Calculated properties

| Crystal | Symmetry | Case | Theory | Remark | Result |
|---|---|---|---|---|---|
| TiV2W | Fm-3m | - | r2SCAN meta-GGA | - | site moments (Ti) 0.66 μB; site moments (V) 1.05 μB; site moments (W) -0.43 μB |
| TaAu | P4/nmm | +2.4% uniaxial strain along [100], other dimensions held | r2SCAN meta-GGA | - | computed band gap 0.0 eV |
| MgGa2SnN4 | I-42m | - | r2SCAN meta-GGA | - | electronic permittivity 5.73; ionic permittivity 4.36; refractive index 2.39; birefringence 0.037; reflectance below the gap 0.169; electronic polarisability 14.7 Å³ per formula unit |
| BHf4N3 | Pm-3m | - | r2SCAN meta-GGA | - | electron phonon coupling lambda 0.60; three lowest branches share of lambda 30 %; superconducting temperature 4.0 K; superconducting temperature anisotropic 4.6 K; superconducting temperature by McMillan's formula 5.0 K; superconducting temperature by Allen and Dynes formula 5.1 K |
| GaP0.6875Sb0.3125/Ge on Ge(110) | - | - | HSE06+SOC | - | hole barrier from the first layer into the second -0.417 eV; computed first layer's gap 1.476 eV; computed second layer's gap 0.716 eV |
| CsLi2RbSe2 | P4mm | - | PET-OMat-S (machine-learned potential) | without LO-TO splitting | top optical phonon 334 cm⁻¹ |
| AlInS3 (010) surface | Cmc21 | top layer S, then S and Al, from the bulk band edges | HSE06 hybrid DFT | - | surface electron affinity 4.5 eV |
| R-3m B6O(0001) on P63/mmc MoTe2(0001) | - | - | r2SCAN+rVV10 | - | work of separation 0.675 J/m²; shortest distance across 2.42 Å; interface dipole 0.380 eV |
| Cr7Ir | P4/mmm | same cell size and shape as Co7Ir | PBEsol+DMFT | - | largest lasting moment of a d shell in the paramagnet 0.261 μB; largest instantaneous moment of a d shell 1.962 μB; mass enhancement of the quasiparticles 1.269 |
| AgAu3Ga | P21/m | - | r2SCAN meta-GGA | - | permittivity at 633 nm (ε1) -18; permittivity at 633 nm (ε2) 14 |
| Au2Ba3Ga4 | C2/m | - | r2SCAN meta-GGA | - | volume 29 Å³ per atom |
| Fm-3m Ag(111) on P-43m Cu3VS4(110) | - | - | r2SCAN+rVV10 with HSE06 band edges | this method failed a lab check: a barrier's change between two metals on one substrate | electron barrier 1.01 eV; hole barrier 0.99 eV |
| AlGa3NSb3 | Pmm2 | - | BEEF-vdW | - | energy of formation -0.1 eV per atom |
| BaZrWO6 | P-31c | - | r2SCAN meta-GGA | - | bulk modulus 92 GPa |
| AgCaS3Y | Cmcm | - | HSE06 hybrid DFT | - | computed least direct gap 2.82 eV; computed band gap with spin-orbit coupling 2.57 eV |
| crystalline WN/a-ZrO2 interface, with 4.5 O/nm² at the interface | - | - | r2SCAN with HSE06 band edges | a learned potential made the glass; doubtful | hole barrier 3.443 eV |
| C16H12Cl4N2 | P21/c | - | r2SCAN+rVV10 | - | energy above hull 312 meV/atom; cohesive energy 4.92 eV/atom; density 1.61 g/cm³ |
| B5F3Ga6O15 | P63/m | - | r2SCAN meta-GGA | - | electron density of states mass 0.46 m_e; effective density of conduction states at 300 K 7.9e+18 per cm³; distance to the next conduction band 1.60 eV; hole mass 8.2 m_e; hole density of states mass 12 m_e; effective density of valence states at 300 K 1.1e+21 per cm³ |
| BaPt5Si2 | Immm | - | r2SCAN meta-GGA | - | states at the Fermi level 0.37 per eV per atom |
| Ca9CdO10 | C2/m | La-for-Ca substitution, Wyckoff position 4h (0, 0.3, 0.5), at the chemical potential limit most favourable to the defect | r2SCAN with HSE06 band edges | further charges may be stable | formation energy with Fermi level at valence band top (charge +1) -2.03 eV; formation energy with Fermi level at valence band top (charge -1) 7.41 eV |
| C11H10ClNO2S | P-1 | - | r2SCAN+rVV10 | - | elastic constant (C44) 5.2 GPa; elastic constant (C55) 7.4 GPa; elastic constant (C66) 4.2 GPa; elastic constant (C14) -1.2 GPa; elastic constant (C15) 4.2 GPa; elastic constant (C16) -1.7 GPa |
| perovskite O3TiY | - | Mg-for-Y substitution, 1 out of 8 | r2SCAN+rVV10 | - | net spin moment of the cell 7 μB; largest spin moment on one atom 0.667 μB |
| Bi4Sc5 | I4/m | - | r2SCAN+rVV10 | - | elastic constant (C16) 6.5 GPa |
| Ge3Pt9Tb2 (110) surface | C2/c | - | r2SCAN meta-GGA | - | surface energy 1.4 J/m² |
| NTi2Zr | C2/m | - | the RPA on formation and cohesion (on r2SCAN's orbitals) | - | cohesive energy by the RPA 5.91 eV per atom |
| Mg4O5Zn | I4/mmm | under biaxial strain of -1.2% in the (001) plane | rigid-ion Morse (force field) | - | volume 9 Å³ per atom |
| Cr3Mg2S8V | R-3m | - | HSE06 hybrid DFT | - | electronic permittivity 6.60; refractive index 2.57; birefringence 0.005; reflectance below the gap 0.193; electronic polarisability 41.3 Å³ per formula unit |
| amorphous HfO2 | - | Hf vacancy, mean over sites | HSE06 hybrid DFT | this method failed its lab check; a learned potential made the glass | transition level above valence band (-2/-3) 2.51 eV; transition level below conduction band (-2/-3) 3.10 eV; transition level above valence band (-3/-4) 1.75 eV; transition level below conduction band (-3/-4) 3.87 eV; transition level above valence band (-2/-4) 2.13 eV; transition level below conduction band (-2/-4) 3.49 eV |
| AsIn4P3 | Pm-3m | - | r2SCAN meta-GGA | without LO-TO splitting | top optical phonon 246 cm⁻¹ |
| AlCuGeS4 | I-4 | - | HSE06 hybrid DFT | - | electronic permittivity 5.57; refractive index 2.36; birefringence 0.064; reflectance below the gap 0.164; electronic polarisability 20.6 Å³ per formula unit |
| LaCrSbO6 | Cc | at 300 K | r2SCAN+U | - | lattice thermal conductivity within one 100 nm grain (a) 3.8 W/(m K); lattice thermal conductivity within one 100 nm grain (b) 3.6 W/(m K); lattice thermal conductivity within one 100 nm grain (c) 2.7 W/(m K) |
| PPdSr | I41md | - | r2SCAN meta-GGA | - | absorption of a small sphere in water (400 to 700 nm) 23 μm²/μm³; absorption of a small sphere in water (700 to 1350 nm) 13 μm²/μm³ |